DFT results

compound  symmetry  system  method  result
CsSrNp2O7  P4/mmm, tetragonal  -  r2SCAN shifted to the HSE06 gap  calculated onset–gap separation (E_onset − E_gap) 0.07 eV; lowest photon energy with direct absorption coefficient α_dir ≥ 10 μm⁻¹ 2.36 eV; optical absorption coefficient for vertical transitions at a wavelength of 589 nm 0.00 per μm; limiting efficiency of a 0.5-micrometre-thick solar cell based on the direct absorption spectrum 14.9 %
Ba2CaF6  Immm, orthorhombic  -  r2SCAN  average on-site force constant of Ba 129 N/m; average on-site force constant of Ca 99 N/m; average on-site force constant of F 65 N/m
Ru4Al  I4/m, tetragonal  -  HSE06  calculated energy band gap 0.00 eV
CaLa3Cu4  P4/mmm, tetragonal  -  r2SCAN  plasma energy 3.94 eV; RMS Fermi velocity 4.07 ×10⁵ m/s; electrical resistivity times electron MFP 13.9 ×10⁻¹⁶ Ω m²; min. plasma freq. 3.90 eV; maximum plasma energy ħω_p 3.96 eV; ρ_0λ along the best axis 13.3 ×10⁻¹⁶ Ω m²
LiSc2NbN4  Fmm2, orthorhombic  Sc-site Zr, 1 out of 8  PBEsol  calculated maximum gap around the Fermi energy 0.372 eV; calculated highest occupied to lowest unoccupied eigenvalue gap 0.000 eV
Ba6MgSi2  Immm  -  r2SCAN  ρ 3.73 g/cc
Ge2MgSSe2  P-3m1  -  r2SCAN  lowest zone-centre optic mode frequency (negative when imaginary) -72.25 cm-1
Tl2NiMn2O6  R-3, rhombohedral  -  r2SCAN+U+rVV10  energy above hull (E_hull) 8 meV/atom; ρ 6.96 g/cc; DFT+SOC formation energy -1.433 eV atom⁻¹
K4CuV5O15Cl  P4, tetragonal  -  r2SCAN  conduction-band density-of-states effective mass 11 m0; conduction band effective density of states N_c at 300 K 9.1e+20 cm^-3; energy difference from the first conduction band to the next with the same spin 0.04 eV; energy separation to the opposite-spin conduction band minimum 0.02 eV; m_h 1.9 m0; hole density-of-states effective mass 4.1 m0
orthorhombic Ag2SO4  Fddd  (001) surface  r2SCAN+rVV10  specific surface energy 0.55 J/m2
Mg12In3Al  P4/mmm, tetragonal  -  r2SCAN  5s-projected electron count per In site in the occupied bands 1.7; E_F-referenced center of mass of the occupied In 5s partial DOS -5.60 eV; 5p-projected electron count per In site in the occupied bands 3.5; E_F-referenced center of mass of the occupied In 5p partial DOS -2.50 eV; 3p-projected electron count per Al site in the occupied bands 3.5; E_F-referenced center of mass of the occupied Al 3p partial DOS -2.41 eV
Mg6FeO8  Fm-3m, cubic  -  r2SCAN+U  energy above hull (E_hull) 19 meV/atom; ρ 3.76 g/cc
Cs3Mg2Cl7  I4/mmm, tetragonal  -  r2SCAN+rVV10 shifted to the HSE06 gap  lowest photon energy with direct absorption coefficient α_dir ≥ 1 μm⁻¹ 6.26 eV; calculated onset–gap separation (E_onset − E_gap) 0.20 eV; lowest photon energy with direct absorption coefficient α_dir ≥ 10 μm⁻¹ 7.19 eV; optical absorption coefficient for vertical transitions at a wavelength of 589 nm 0.00 per μm; limiting efficiency of a 0.5-micrometre-thick solar cell based on the direct absorption spectrum 0.0 %
Mn2CrF6  P4_2/mnm, tetragonal  -  r2SCAN+U  largest sphere-integrated spin magnetic moment 4.22 μ_B; average spin splitting in the highest 1 eV of occupied states 0.006 eV; mean spin splitting ⟨ΔE_s⟩ of the empty bands (lowest 1 eV) 0.053 eV; stabilization energy of the best altermagnetic state over the best competing magnetic state 1.3 meV per magnetic atom
YNi4Si  Cmmm, orthorhombic  -  r2SCAN  plasma frequency along the a axis 3.9 eV; ω_p (E ∥ b) 5.1 eV; plasma frequency ω_p along c 4.3 eV
InAs/InAlAs (68.75% In) grown on InP(110)  -  -  HSE06 with spin–orbit coupling  electron barrier from InAs into In0.6875Al0.3125As 0.392 eV; hole barrier from InAs into In0.6875Al0.3125As 0.258 eV; calculated band gap E_g of InAs 0.375 eV; calculated band gap E_g of In0.6875Al0.3125As 1.024 eV